compound & space group & functional & remark & formation energy [eV atom⁻¹] & experimental value \\
\hline
SeO2 & P42/mbc & PET-MAD (a learned potential that was trained on r²SCAN), at its own relaxed structure and not DFT's & - & -0.7 & formation enthalpy = -0.7787 eV/atom (tetragonal, 298.15 K) \\
Li3SbSe2Te2 & Cmm2 & DFT (LDA) & doubtful: it includes the strain energy of another functional's geometry & -0.5 & - \\
In3B3N4As2 & Amm2 & rev-vdW-DF2 & - & 0.0 & - \\
Al$_{4}$GeO$_{8}$ & C2/m & DFT-r2SCAN & - & -3.0 & - \\